Compound; Symmetry; Method; Remark; Result
BiAlO₃ (bismuth aluminum oxide); R3m; PW91; -; unit cell volume (hexagonal axes, Z = 3) 172.0 Å³
Ni-Ag-Ir compound NiAgIr₆; P4/mmm; GGA-PBEsol; -; unit cell volume (Z = 1) 111.8 Å³
Ti-Mo compound TiMo; Pm3̄m; GGA-PBE; -; volume of the conventional unit cell (2 atoms) 31.69 Å³
InGa₂AlAs₄ (indium gallium aluminum arsenide); P4̄2m; GGA-PBEsol; -; "volume of the unit cell 192.3 Å³; number of formula units Z 1"
IrNi₇Si₈ (iridium nickel silicide); Cm; GGA-PBEsol; -; "volume of the conventional unit cell 389.2 Å³; number of formula units Z 2; volume per atom 12.16 Å³"
Al2PSb; R3m; GGA-PBEsol; -; "conventional cell volume (hexagonal axes) 294.0 Å³; number of formula units Z 3; volume per atom 24.50 Å³"
Ta2Pd2GeSi; Pmc21; PET-OMat-S (machine-learned potential); -; "volume of the conventional unit cell 187.4 Å³; number of formula units Z 2; volume per atom 15.62 Å³"
HfTi₃Si₄ (hafnium titanium silicide); Pm; GGA-PBE; -; "volume of the unit cell 124.2 Å³; number of formula units Z 1; volume per atom 15.52 Å³"
TiTaN (titanium tantalum nitride); P31m; r²SCAN; -; conventional cell volume (Z = 3) 114.2 Å³
Sr₂CaHf₂O₇ (strontium calcium hafnium oxide); I4mm; GGA-PBE; -; unit cell volume (24 atoms) 351.3 Å³
GeSSe; P3m1; LDA; -; "conventional cell volume 120.2 Å³; number of atoms in the cell 6"
CrMoF6; P21/c; r2SCAN+U; -; "unit cell volume (Z = 2) 204.8 Å³; volume per atom 12.80 Å³"
AgPt3Au2; C2; SevenNet-0 (machine-learned potential); -; "unit cell volume 201.3 Å³; number of formula units Z 2"
PbSi3C2Ge2; Pmm2; GFN1-xTB (tight binding); -; "unit cell volume 150.2 Å³; number of atoms in the cell 8; volume per atom 18.77 Å³"
Co-Fe compound CoFe; P6̄m2; MEAM (force field); -; "unit cell volume 22.86 Å³; number of formula units Z 1; volume per atom 11.43 Å³"
ScCsH₂As₂O₈; P1̄; r²SCAN; -; "cell volume V 595.6 Å³; number of atoms in the cell 42; volume per atom 14.18 Å³"
Rh-Co-Ni compound RhCo₃Ni₂; P3m1; GGA-PBEsol; -; "unit cell volume 66.62 Å³; number of atoms in the cell 6; volume per atom 11.10 Å³"
Cu₃Zn₂TaO₆ (copper zinc tantalum oxide); C2/m; HSEsol; -; unit cell volume (Z = 2) 281.8 Å³
CsZr₈Te₉ (cesium zirconium telluride); P6̄m2; r²SCAN; -; "volume of the unit cell 470.2 Å³; number of formula units Z 1; volume per atom 26.12 Å³"
In₂Al₂Sb₃N; Cmm2; MACE-MPA-0 (machine-learned potential); -; volume of the conventional unit cell (Z = 2) 421.8 Å³
Ni-Be-Zn compound Ni₂BeZn; P4/mmm; r²SCAN; -; "cell volume 40.48 Å³; number of formula units Z 1"
Ti-Nb-Pd compound TiNbPd₄; Pmmm; r²SCAN; -; volume of the conventional unit cell (6 atoms) 92.13 Å³
MgTe₉ (magnesium telluride); C2; r²SCAN; -; "volume of the conventional unit cell 1391 Å³; number of atoms in the cell 40; volume per atom 34.77 Å³"
TiMn2; I4/mmm; PET-OMat-S (machine-learned potential); -; "volume of the unit cell 74.40 Å³; number of atoms in the cell 6; volume per atom 12.40 Å³"
MgGa₂N₂ (magnesium gallium nitride); R3̄m; PBE0; -; "unit cell volume (hexagonal axes) 174.1 Å³; number of formula units Z 3; volume per atom 11.61 Å³"
titanium trichloride; R32; GGA-PBE; -; "unit cell volume (hexagonal axes) 577.0 Å³; number of atoms in the cell 24; volume per atom 24.04 Å³"
RuSi₂ (ruthenium silicide); Fm3̄m; GGA-PBEsol; -; "cell volume V 178.6 Å³; number of atoms in the cell 12; volume per atom 14.88 Å³"
CsAuBr2Cl; Cm; MACE-MPA-0 (machine-learned potential); -; cell volume V (20 atoms) 728.9 Å³
Nb-Cu-Al compound Nb₂CuAl₃; P6₃/mmc; r²SCAN; -; "unit cell volume 180.7 Å³; number of atoms in the cell 12"
Ba3MgTa2O9; P-3m1; GGA-PBE; -; cell volume V (15 atoms) 210.3 Å³
AuGaSe₂ (gold gallium selenide); I4̄2m; PET-OMAD-S (machine-learned potential); -; unit cell volume (16 atoms) 409.2 Å³
HgMn₃S₂Se₂; R3m; GGA-PBEsol; not the ground state; "unit-cell volume (hexagonal axes, 24 atoms) 572.2 Å³; volume per atom 23.84 Å³"